Calculated properties

Calculations on Li4AlGa3Se8 [I-4m2] with HSE12 yield a calculated energy gap of 2.8 eV.
With HSE06 hybrid DFT, we obtain for IrLiNbTl [F-43m] a calculated energy gap of 1.4 eV.
With r²SCAN+SOC, we obtain for CuLaMgP2 [P3m1] (biaxial ε_∥ = -1.6%, (11-20) plane) a calculated energy gap of 0.7 eV.
With DFT (PBEsol), we obtain for CaF6Ni [R-3] (under uniaxial strain of +3% in the [1-100] direction) a calculated energy gap of 1.6 eV.
With HSE06 hybrid DFT, we obtain for AsBiSb2Sc4 [P2/m] (under 1.5 GPa) a calculated energy gap of 0.0 eV.
Calculations on Cl3Cu2I [Pm] with r²SCAN+U+rVV10 yield a calculated energy gap of 0.3 eV.
With HSE06 hybrid DFT, we obtain for Sn2V [P6222] a calculated energy gap of 0.0 eV.
With HSE06 hybrid DFT, we obtain for Cl6KTl2U [C2/m] a calculated energy gap of 2.0 eV.
Calculations on Zn2MnO3 [Cmc21] with HSE06 hybrid DFT yield a calculated energy gap of 2.0 eV.
With HSE06 hybrid DFT, we obtain for Si4VW3 [Pmmm] a calculated energy gap of 0.0 eV.
Calculations on BHf5N3 [R3m] with r2SCAN meta-GGA yield a calculated energy gap of 0.0 eV.
With HSE06 hybrid DFT, we obtain for Ce3DyRb4S8 [R-3m] (remark: 4f levels left out) a calculated energy gap of 2.9 eV.
Calculations on HfO4Zr [Pm] (SL with (m, n) = (3, 3)) with HSE06 hybrid DFT yield a calculated energy gap of 5.3 eV.
In experiments on HgSe (F-43m) at ambient pressure, the band gap is 0.0 eV (zero-gap material). With HSE12s, we obtain for rock-salt HgSe [Fm-3m] (under 1.5 GPa) a calculated energy gap of 0.0 eV.
Calculations on PSc5Se4 [I4/m] (under uniaxial strain of +0.8% in the [100] direction) with r²SCAN-L yield a calculated energy gap of 0.0 eV.
Calculations on CuLaSTe [R-3m] with DFT (PBEsol) yield a calculated energy gap of 0.6 eV.
With r²SCAN+U+rVV10, we obtain for Br8CsMoTl2 [P2/m] a calculated energy gap of 0.1 eV.
With HSE06 hybrid DFT, we obtain for InPaSe4Tl2 [P2/m] a calculated energy gap of 0.0 eV.
With HSE06 hybrid DFT, we obtain for CoF6LiPd [P42nm] a calculated energy gap of 1.6 eV.
As measured, Pb7Bi4Se13 (C2/m) has a band gap of 0.29 eV (monoclinic). With rev-vdW-DF2, we obtain for Pb7Bi4Se13 [C2/m] a calculated energy gap of 0.5 eV.
With HSE06 hybrid DFT, we obtain for Be8CoIrAl2 [P-4m2] (at 1.5 GPa) a calculated energy gap of 0.7 eV.
With r2SCAN meta-GGA, we obtain for Zn12InGa7 [R-3m] a calculated energy gap of 0.0 eV.
With HSE06 hybrid DFT, we obtain for Al4CoTi2 [Cm] a calculated energy gap of 0.0 eV.
With rMGGAC, we obtain for Mg4Se5Zn [I-4m2] a calculated energy gap of 3.7 eV.
With r²SCAN+rVV10, we obtain for Ni3Ta [P63/mmc] a calculated energy gap of 0.0 eV.
In the lab, UO3 (phase not stated) shows a band gap of 2.3 eV. With HSE06 hybrid DFT, we obtain for UO3 [I41/amd] a calculated energy gap of 3.8 eV.
Measurements on CdS (P63mc) find a band gap of 2.42 eV (bulk). With HSE06 hybrid DFT, we obtain for CdS [Pm-3n] a calculated energy gap of 2.3 eV.
With WC, we obtain for LiLuTe2 [R-3m] a calculated energy gap of 1.0 eV.
With r²SCANh, we obtain for monoclinic Li2O3Sn a calculated energy gap of 5.1 eV.
In experiments on unstrained Ag2ZnSiS4 (Pc), the optical gap is 3.28 eV. With HSE06 hybrid DFT, we obtain for Ag2ZnSiS4 [Pc] (-1% uniaxial strain along [001]) a calculated energy gap of 2.9 eV.
With r2SCAN meta-GGA, we obtain for Nb5PbSe8 [C2/m] a calculated energy gap of 0.0 eV.
Calculations on AsB5N2P2 [I-4m2] (under uniaxial strain of -2% in the [001] direction) with HSE06 hybrid DFT yield a calculated energy gap of 1.0 eV.